[r²SCAN+rVV10] Ca4BiSbO (space group I4/mmm), chemically disordered alloy: mixing energy = 0.5 meV/atom, interaction parameter = 0.007 eV per shared site, density = 4.69 g/cm³, volume above Vegard's law = 0.0 %
[DFT-r2SCAN] La3MnN5 (space group I4/mcm): bulk modulus = 137 GPa
[PET-OMat-S (machine-learned potential)] Al3PAs2 (space group Imm2), +1.5% biaxial strain in the (001) plane: mean lattice thermal conductivity at 300 K = 42.24 W/(m K), mean lattice thermal conductivity at 300 K with a single isotope of each element = 42.24 W/(m K)
[DFT-HSE06] CuZnHgBSe4 (space group I-4): volume = 21.1 Å³ per atom
[DFT-r2SCAN] YCuZnGa2 (space group I-4m2): reflectance (450 nm) = 46 %, reflectance (550 nm) = 47 %, reflectance (633 nm) = 49 %, reflectance (650 nm) = 49 %
[DFT-r2SCAN] Y2Pd5Au5 (space group C2/m): formation energy = -0.61 eV per atom
[the study of adsorption in BEEF-vdW (on RPBE's structures)] CoAu3Sb8 (10-11) (space group R-3), slab: large: spread of the adsorption energy of COOH over BEEF-vdW's ensemble = 0.22 eV, spread of the adsorption energy of HCOO over BEEF-vdW's ensemble = 0.24 eV, spread of the adsorption energy of COOH less that of HCOO over BEEF-vdW's ensemble = 0.13 eV
[r²SCAN+rVV10] C16H12CdCl2N4O2 (100) (space group C2/c), outermost layer H, subsurface H and C, from the bulk band edges: surface ionization energy = 6.03 eV